Formula & Space group & Method & Cell volume [Å³] & Number of formula units Z \\
\hline
orthorhombic SiS$_2$ & #72 & r2SCAN+D3(BJ) & 291.3 & 4 \\